Compound; Symmetry; Method; Remark; Result
Sr2Pd2Mn2SiGe3; C2, #5; optB86b-vdW; -; "density of states within about 0.4 eV of the Fermi level 0.597 states/eV per atom; spin polarisation near the Fermi level 4.03 %; largest spin moment on one atom 2.996 μB"
non-crystalline 56.5SiO2·30.5MgO·13Al2O3; -; r²SCAN+rVV10; a learned potential made the glass; "harmonic heat capacity (100 K) 0.265 J/(g K); harmonic heat capacity (150 K) 0.434 J/(g K); harmonic heat capacity (200 K) 0.575 J/(g K); harmonic heat capacity (250 K) 0.690 J/(g K); harmonic heat capacity (300 K) 0.783 J/(g K); harmonic heat capacity (400 K) 0.919 J/(g K)"